Simulation summary

We ran PBE on HfMoO4F2 (Pmmm) and found that its unit cell volume (Z = 1) is 126.6 Å³.
When CoNiSi2 (Pmn21) is calculated with PBE, the conventional cell volume (8 atoms) is 95.70 Å³ and the volume per atom is 11.96 Å³.
When Sr3Ru2S7 (I4/mmm) is calculated with r2SCAN, the volume of the unit cell (Z = 2) is 518.2 Å³ and the volume per atom is 21.59 Å³.
We ran Stillinger-Weber (force field) on Cd4Zn6TeS3Se6 (Pm) and found that its volume of the unit cell is 487.9 Å³ and its number of atoms in the cell is 20.
We ran SevenNet-0 (machine-learned potential) on Ba3GeSn2O9 (P-3m1) and found that its cell volume (15 atoms) is 208.3 Å³ and its volume per atom is 13.89 Å³.
We ran PBEsol on Ca2NiH4 (Cmmm) and found that its cell volume V is 334.6 Å³ and its number of atoms in the cell is 28.
We ran r2SCAN on Cs2NpF6 (P-3m1) and found that its volume of the unit cell (Z = 1) is 187.7 Å³.
When WMo (Cmmm) is calculated with r2SCAN, the volume of the conventional unit cell (4 atoms) is 63.34 Å³ and the volume per atom is 15.84 Å³.
We ran r2SCAN on CoPt2Cu2 (P-3m1) and found that its unit cell volume (Z = 1) is 66.33 Å³ and its volume per atom is 13.27 Å³.
When Ga2SnI6 (R3) is calculated with r2SCAN+D3(BJ), the unit-cell volume (hexagonal axes, 27 atoms) is 1095 Å³.
When YCrPd6 (P4/mmm) is calculated with LDA (remark: not the ground state), the unit cell volume is 119.5 Å³ and the number of atoms in the cell is 8.
When AgTe (C2/m) is calculated with r2SCAN+rVV10, the conventional cell volume (Z = 4) is 203.4 Å³.
When NdCo2Cd (Pmma) is calculated with PBEsol, the volume of the unit cell (8 atoms) is 143.0 Å³.
We ran rVV10 on Hf2Se2TeS (Pm) and found that its volume of the unit cell is 161.4 Å³ and its number of atoms in the cell is 6.
We ran r2SCAN on Hf4C2SbAs (P-6m2) and found that its volume of the unit cell is 132.5 Å³, its number of atoms in the cell is 8 and its volume per atom is 16.56 Å³.
We ran r2SCAN on Sc3Ni2Ag3 (P-62m) and found that its unit-cell volume is 138.3 Å³ and its number of atoms in the cell is 8.
When TaAl (P21/m) is calculated with MS-B86bl, the volume of the unit cell (4 atoms) is 66.34 Å³ and the volume per atom is 16.59 Å³.
When Au3Ag (Pmm2) is calculated with r2SCAN, the unit-cell volume (4 atoms) is 70.00 Å³.
When NaHgPbSb (F-43m) is calculated with r2SCAN, the unit cell volume (16 atoms) is 455.9 Å³.
When Pt5Cu (Pm) is calculated with EAM (force field), the unit cell volume is 86.79 Å³, the number of atoms in the cell is 6 and the volume per atom is 14.47 Å³.
We ran r2SCAN on MnCoNi2Be2 (P4mm) and found that its volume of the conventional unit cell is 58.26 Å³, its number of atoms in the cell is 6 and its volume per atom is 9.710 Å³.
We ran r2SCAN on Nb2FeNiSn2 (I-42d) and found that its cell volume V is 421.9 Å³ and its number of atoms in the cell is 24.
When VNbMo6 (P4/mmm) is calculated with PBEsol, the conventional cell volume (8 atoms) is 122.0 Å³ and the volume per atom is 15.25 Å³.
When ScBi2FeO6 (R3) is calculated with PBE, the conventional cell volume (hexagonal axes, Z = 3) is 407.3 Å³.
We ran HSE06 on TaSiAs (P3112) and found that its unit cell volume (9 atoms) is 138.5 Å³ and its volume per atom is 15.39 Å³.
When Zn6SeS5 (P31m) is calculated with r2SCAN, the volume of the conventional unit cell is 241.0 Å³ and the number of atoms in the cell is 12.
We ran MACE-MPA-0 (machine-learned potential) on BaMnZnF6 (P312) and found that its conventional cell volume (Z = 1) is 152.9 Å³.
When BaSr7Nb8O24 (Pm-3m) is calculated with r2SCAN, the volume of the unit cell is 529.6 Å³ and the number of atoms in the cell is 40.
When La2CuSbS5 (Pnma) is calculated with r2SCAN+rVV10, the volume of the conventional unit cell is 791.3 Å³ and the number of atoms in the cell is 36.
When RbNaAg2Se2 (P-3m1) is calculated with r2SCAN, the volume of the conventional unit cell (6 atoms) is 153.4 Å³.
When Ba2N (R-3m) is calculated with LDA, the volume of the unit cell (hexagonal axes) is 277.4 Å³ and the number of formula units Z is 3.
When Cd2OS (I-42d) is calculated with PBEsol, the unit cell volume (Z = 4) is 321.1 Å³.